{"formula": "V2Co9Al", "sg": "P4/mmm", "xc": "DFT-r2SCAN", "log moment slope with log volume": 1.73, "hydrostatic bulk modulus [GPa]": 194}
{"formula": "RaS2O7", "sg": "P-1", "xc": "DFT-r2SCAN", "mean Bader charge (Ra) [e]": 1.79, "mean Bader charge (S) [e]": 3.97, "mean Bader charge (O) [e]": -1.39}
{"formula": "La3AgIn12", "sg": "P4/mmm", "xc": "DFT-r2SCAN", "energy of formation [eV per atom]": -0.43}
{"formula": "NbNiAu", "sg": "C2/m", "xc": "DFT-r2SCAN", "field gradient Vzz (Nb) [×10²¹ V/m²]": 1.14, "quadrupole coupling size (Nb) [MHz]": 8.80, "highest NQR line (Nb) [MHz]": 1.38, "field gradient Vzz (Ni) [×10²¹ V/m²]": 2.49, "field gradient's asymmetry (Ni)": 0.33}
{"formula": "HgMnTe2", "sg": "R3m", "xc": "r2SCAN+rVV10", "permittivity at 633 nm (ε1)": -0.28, "permittivity at 633 nm (ε2)": 13}
{"formula": "CaY2PtO6", "sg": "P21/c", "xc": "DFT-r2SCAN", "elastic constant (C11) [GPa]": 243, "elastic constant (C12) [GPa]": 131, "elastic constant (C13) [GPa]": 99.6, "elastic constant (C22) [GPa]": 276, "elastic constant (C23) [GPa]": 114, "elastic constant (C33) [GPa]": 189}
{"formula": "(10-1)-oriented AcVO3 surface", "sg": "C2/c", "xc": "DFT-r2SCAN", "surface energy [J/m²]": 1.34}
{"formula": "ScPt2In7", "sg": "I4/mmm", "xc": "DFT-r2SCAN", "colour CIELAB (L*)": 83, "colour CIELAB (a*)": -1, "colour CIELAB (b*)": -2, "colour CIELAB (C*)": 2}
{"formula": "BaRhZn3", "sg": "Imma", "xc": "DFT-r2SCAN", "colour CIELAB (L*)": 72, "colour CIELAB (a*)": -3, "colour CIELAB (b*)": 7, "colour CIELAB (C*)": 8}
{"formula": "SrAgAsO4", "sg": "Cmcm", "case": "O vacancy (V(O)), site 8f at 0 0.25 0.56, in equilibrium with the phases into which the crystal would decompose", "xc": "r2SCAN with HSE06 band edges", "formation energy with Fermi level in mid gap [eV]": 1.76}
{"formula": "Sc2SiO4(CO3)", "sg": "P-1", "case": "free carriers (electrons)", "xc": "r2SCAN + SOC", "Seebeck coefficient at 900 K (doping 1e+18 per cm³) [μV/K]": -796, "Seebeck coefficient at 900 K (doping 1e+19 per cm³) [μV/K]": -597, "Seebeck coefficient at 900 K (doping 1e+20 per cm³) [μV/K]": -399, "Seebeck coefficient at 900 K (doping 1e+21 per cm³) [μV/K]": -199}
{"formula": "bilayer with MoS2 on top of MoSTe", "xc": "r2SCAN+rVV10", "binding energy [meV/Å²]": 18.2, "spacing [Å]": 3.68, "interface dipole [eV]": 0.158}
{"formula": "Ca3CoIrO6", "sg": "C2/c", "xc": "r2SCAN+U", "vibrational free energy (50 K) [meV/atom]": 57, "vibrational free energy (100 K) [meV/atom]": 55, "vibrational free energy (200 K) [meV/atom]": 45, "vibrational free energy (298 K) [meV/atom]": 26, "vibrational free energy (600 K) [meV/atom]": -69, "vibrational free energy (1000 K) [meV/atom]": -252}
{"formula": "amorphous In57Al30Zr13 oxide", "xc": "r2SCAN+rVV10", "remark": "a learned potential made the glass; this method failed its lab check; its conductivities tend to be low", "Allen-Feldman thermal conductivity (600 K) [W/(m K)]": 0.958}
{"formula": "RbK3Cu2As2", "sg": "Pm", "case": "Zn on the Cu site (Zn(Cu)), 1 in 8", "xc": "DD-r2SCANH", "remark": "doubtful: the k-mesh, or the interpolation on it, may be too coarse", "calculated widest gap near the Fermi level [eV]": 0.896, "net spin moment of the cell [μB]": 1, "largest spin moment on one atom [μB]": 0.076}
{"formula": "CaIn2Se4", "sg": "Cccm", "xc": "r2SCAN+rVV10", "energy of formation [eV per atom]": -1.12}